Q: What does r2SCAN give for tetragonal SrAu2ZnSi [I-4m2, No. 119]?
A: The interband ε2 (0.5 eV) is 16, the interband ε2 (0.75 eV) is 35, the interband ε2 (1 eV) is 28, the interband ε2 (1.25 eV) is 25, the interband ε2 (1.5 eV) is 27 and the interband ε2 (2 eV) is 22.